Simulation summary

r²SCAN run on Tl2CaOsO6 (space group C2/m), Mössbauer signal from 189Os nuclei finished: isomer shift against a source of ¹⁸⁹Ir (Os) = -2.43 mm/s
PBEsol run on HfSn3S7Se (space group R3m), under biaxial strain of -0.8% in the (0001) plane finished: volume = 23.1 Å³/atom
r2SCAN+rVV10 run on BaAu2SiTe4 (space group I-42m) finished: states at the Fermi level = 0.054 per eV per atom
r2SCAN+U run on TlFeCr2O8 (space group C2/m) finished: quadrupole coupling size (Cr) = 3.13 MHz, highest NQR line (Cr) = 1.76 MHz